| crystal | symmetry | case | functional | remark | result |
|---|---|---|---|---|---|
| Sr3CaO4 | Cmmm | interstitial Ca, in the growth that favours it most | r2SCAN with HSE06 band edges | further charges may be stable | defect formation energy ΔHD,q (q = +2, EF = EV) -2.85 eV; defect formation energy ΔHD,q (q = 0, EF = EV) 6.67 eV |
| Janus SnSeS | P3m1 | Va_Sn, in the growth environment that most promotes this defect | r2SCAN+rVV10 with HSE06 band edges | - | defect formation energy ΔHD,q (q = +4, EF = EV) 0.21 eV; defect formation energy ΔHD,q (q = +3, EF = EV) 0.79 eV; defect formation energy ΔHD,q (q = +2, EF = EV) 0.43 eV; defect formation energy ΔHD,q (q = +1, EF = EV) 0.91 eV; defect formation energy ΔHD,q (q = 0, EF = EV) 1.59 eV; defect formation energy ΔHD,q (q = -1, EF = EV) 3.87 eV |
| C₅H₅AgClN₃O₃ | P2₁2₁2 | Va_N, 4c position, (x, y, z) = (0.07, 0.65, 0.17), μi fixed by equilibrium with the crystal's decomposition products | r2SCAN+rVV10 with HSE06 band edges | - | defect formation energy ΔHD,q (q = +1, EF = EV) 1.06 eV; defect formation energy ΔHD,q (q = 0, EF = EV) 1.88 eV; defect formation energy ΔHD,q (q = -1, EF = EV) 4.49 eV |
| GeSi₂O₆ | C2/c | Cl_O, 8f (0.11, 0.12, 0.55), growth conditions giving the lowest defect formation energy | r2SCAN with HSE06 band edges | - | defect formation energy ΔHD,q (q = +1, EF = EV) -1.56 eV; defect formation energy ΔHD,q (q = 0, EF = EV) 2.44 eV; defect formation energy ΔHD,q (q = -1, EF = EV) 6.94 eV |
| Al2S3 | I41/amd | S on Al's site, site 16h at 0 0.02 0.67, in the growth that favours it most | r2SCAN with HSE06 band edges | - | defect formation energy ΔHD,q (q = +1, EF = EV) 0.77 eV; defect formation energy ΔHD,q (q = 0, EF = EV) 1.74 eV; defect formation energy ΔHD,q (q = -1, EF = EV) 3.14 eV |
| Li4SeO5 | C2/c | interstitial Cu, in the growth that favours it most | r2SCAN with HSE06 band edges | further charges may be stable | defect formation energy ΔHD,q (q = 0, EF = EV) 4.20 eV; defect formation energy ΔHD,q (q = -1, EF = EV) 7.66 eV |
| ordered SrSe₀.₂₅S₀.₇₅ | C2/m | N_S, 4i site at (0.25, 0, 0.75), under the growth conditions most favorable for the defect | r2SCAN+rVV10 with HSE06 band edges | further charges may be stable | defect formation energy ΔHD,q (q = +2, EF = EV) 0.26 eV; defect formation energy ΔHD,q (q = +1, EF = EV) 0.87 eV; defect formation energy ΔHD,q (q = 0, EF = EV) 1.42 eV; defect formation energy ΔHD,q (q = -1, EF = EV) 3.04 eV |
| RbNa₂BO₃ | Pmmn | Rb_Na, in the growth environment that most promotes this defect | r2SCAN with HSE06 band edges | - | defect formation energy ΔHD,q (q = -1, EF = EV) 6.66 eV |
| Nb2P4O15 | P21 | interstitial H, in the growth that favours it most | r2SCAN with HSE06 band edges | - | defect formation energy ΔHD,q (q = +1, EF = EV) -3.38 eV; defect formation energy ΔHD,q (q = 0, EF = EV) 0.97 eV; defect formation energy ΔHD,q (q = -1, EF = EV) 6.40 eV |
| Cu₂HgIn₂S₅ | Cm | Hᵢ, in the growth environment that most promotes this defect | r2SCAN with HSE06 band edges | - | defect formation energy ΔHD,q (q = +1, EF = EV) 0.71 eV; defect formation energy ΔHD,q (q = 0, EF = EV) 1.45 eV; defect formation energy ΔHD,q (q = -1, EF = EV) 2.63 eV |
| LiNb3O8 | Cmcm | N on O's site, site 4c at 0 0.79 0.25, in the growth that favours it most | r2SCAN with HSE06 band edges | - | defect formation energy ΔHD,q (q = +1, EF = EV) 2.13 eV; defect formation energy ΔHD,q (q = 0, EF = EV) 3.21 eV; defect formation energy ΔHD,q (q = -1, EF = EV) 4.78 eV |
| B-tantalum(V) oxide | C2/c | B_O, 8f (0.11, 0.45, 0.97), growth conditions giving the lowest defect formation energy | r2SCAN with HSE06 band edges | further charges may be stable | defect formation energy ΔHD,q (q = +3, EF = EV) -7.37 eV; defect formation energy ΔHD,q (q = +1, EF = EV) 0.66 eV; defect formation energy ΔHD,q (q = 0, EF = EV) 4.58 eV; defect formation energy ΔHD,q (q = -1, EF = EV) 8.79 eV; defect formation energy ΔHD,q (q = -2, EF = EV) 12.89 eV |
| AgBi2InS5 | Cmc21 | Bi on Ag's site, in the growth that favours it most | r2SCAN with HSE06 band edges | - | defect formation energy ΔHD,q (q = -4, EF = EV) 7.91 eV |
| cubic BAs | F-43m | interstitial H, in the growth that favours it most | r2SCAN with HSE06 band edges | - | defect formation energy ΔHD,q (q = +1, EF = EV) 2.42 eV; defect formation energy ΔHD,q (q = 0, EF = EV) 3.05 eV; defect formation energy ΔHD,q (q = -1, EF = EV) 4.13 eV |
| AgP₁₅ | P1̄ | As_P, 2i site at (0.37, 0.55, 0.63), under the growth conditions most favorable for the defect | r2SCAN+rVV10 with HSE06 band edges | - | defect formation energy ΔHD,q (q = +1, EF = EV) 0.20 eV; defect formation energy ΔHD,q (q = 0, EF = EV) 0.03 eV |
| BaSr2As2 | P-3m1 | Ho on Sr's site, in the growth that favours it most | r2SCAN+rVV10 with HSE06 band edges | - | defect formation energy ΔHD,q (q = +1, EF = EV) -0.74 eV; defect formation energy ΔHD,q (q = 0, EF = EV) 1.25 eV |